DFT results

Crystal; Symmetry; Theory; Result
BaCuSbSe3; P21/m; r2SCAN+rVV10 shifted to the HSE06 gap; "refractive index n (λ → ∞) 3.08; electronic dielectric constant 9.51; refractive index at 589 nm 3.69; long-wavelength Δn 0.172; Δn at 589 nm 0.446; photon energy at which the direct absorption coefficient reaches 1 μm⁻¹ 1.97 eV"
Y3NiZn3Ge2; P-62m; r2SCAN; "imaginary part of the interband dielectric function at 3 eV 13; imaginary part of the interband dielectric function at 5 eV 8.1"